First-principles data

monoclinic BaAgPSe3 in P2_1/m, monoclinic; SevenNet-l3i5 (machine-learned potential); frequency of the lowest Γ-point optical mode (negative values denote imaginary frequencies): -179.0 cm⁻¹
tetragonal LiCa2AsO in P4/mmm, tetragonal; MACE-MPA-0 (machine-learned potential); frequency of the lowest Γ-point optical mode (negative values denote imaginary frequencies): 81.50 cm⁻¹
orthorhombic Ti2AgAl3 in Cmmm, orthorhombic; PET-OMat-S (machine-learned potential); frequency of the lowest Γ-point optical mode (negative values denote imaginary frequencies): 116.4 cm⁻¹
tetragonal CuIn3N2S2 in P-4m2, tetragonal; DFT (r2SCAN); frequency of the lowest Γ-point optical mode (negative values denote imaginary frequencies): 62.54 cm⁻¹
orthorhombic Al3B2As5 in Imm2, orthorhombic; PET-MAD-S 1.6 (machine-learned potential); frequency of the lowest Γ-point optical mode (negative values denote imaginary frequencies): 85.80 cm⁻¹
hexagonal WNbCSn in P-6m2, hexagonal; DFT-PBEsol; frequency of the lowest Γ-point optical mode (negative values denote imaginary frequencies): 46.48 cm⁻¹; phonon-limited in-plane resistivity ρab at 300 K: 30.59 μΩ cm; c-axis ρe-ph at 300 K: 55.04 μΩ cm; electron-phonon coupling constant λ: 0.801; average distance an electron travels between collisions at 300 K: 3.129 nm
orthorhombic SrAg2InGe in Imm2, orthorhombic; PET-OMat-S (machine-learned potential); frequency of the lowest Γ-point optical mode (negative values denote imaginary frequencies): 66.23 cm⁻¹
orthorhombic BaSrZn4 in Immm, orthorhombic; DFT (r2SCAN); frequency of the lowest Γ-point optical mode (negative values denote imaginary frequencies): 40.33 cm⁻¹
W2SeS2Te in Cm; r²SCAN+rVV10; frequency of the lowest Γ-point optical mode (negative values denote imaginary frequencies): 19.95 cm⁻¹
trigonal Ag5Cu in P-3m1, trigonal; EAM (force field); frequency of the lowest Γ-point optical mode (negative values denote imaginary frequencies): 37.24 cm⁻¹
monoclinic Mg2Nb2O7 in C2/m, monoclinic; SevenNet-0 (machine-learned potential); frequency of the lowest Γ-point optical mode (negative values denote imaginary frequencies): -26.27 cm⁻¹
hexagonal In3P2As in P6_3mc, hexagonal; DFT-PBEsol; frequency of the lowest Γ-point optical mode (negative values denote imaginary frequencies): 29.34 cm⁻¹; orientation-averaged phonon thermal conductivity at 300 K: 28.06 W/m·K; lattice thermal conductivity κ⊥ (normal to c) at 300 K: 29.94 W/m·K; c-axis lattice thermal conductivity at 300 K: 24.31 W/m·K; isotopically pure lattice thermal conductivity κ_pure at 300 K, averaged over x, y and z: 28.15 W/m·K
rhombohedral Na3MoO3F3 in R3, rhombohedral, (0001) biaxial strain, ε = -4.5%; DFT-PBEsol; frequency of the lowest Γ-point optical mode (negative values denote imaginary frequencies): 133.5 cm⁻¹; mean clamped-ion dielectric constant: 2.598; orientationally averaged refractive index in the long-wavelength limit: 1.612; birefringence (ne − no): -0.097
monoclinic In3Al2SbTe6 in C2/m, monoclinic; DFT (r2SCAN); frequency of the lowest Γ-point optical mode (negative values denote imaginary frequencies): 42.57 cm⁻¹
monoclinic LuH2Se2Cl in P2_1/m, monoclinic; DFT-PBEsol; frequency of the lowest Γ-point optical mode (negative values denote imaginary frequencies): -115.3 cm⁻¹; mean clamped-ion dielectric constant: 5.109; orientationally averaged refractive index in the long-wavelength limit: 2.260
GeSi5 in I-4m2, at 2 GPa; DFT (r2SCAN); frequency of the lowest Γ-point optical mode (negative values denote imaginary frequencies): 113.6 cm⁻¹; orientation-averaged phonon thermal conductivity at 300 K: 70.23 W/m·K; lattice thermal conductivity κ⊥ (normal to c) at 300 K: 75.54 W/m·K; isotopically pure lattice thermal conductivity κ_pure at 300 K, averaged over x, y and z: 78.15 W/m·K